Computed values

[r²SCAN with HSE06 band edges] zinc beryllium selenide (ZnBe2Se3) [Cc], Li substituting for Zn: transition level ε(0/-1) measured from the VBM = 0.10 eV, transition level ε(0/-1) measured down from the CBM = 3.43 eV
[r²SCAN+rVV10 with HSE06 band edges] příbramite (CuSbSe2) [Pnma], interstitial Se: transition level ε(+1/0) measured from the VBM = 0.39 eV, transition level ε(+1/0) measured down from the CBM = 0.82 eV, transition level ε(0/-2) measured from the VBM = 0.96 eV, transition level ε(0/-2) measured down from the CBM = 0.25 eV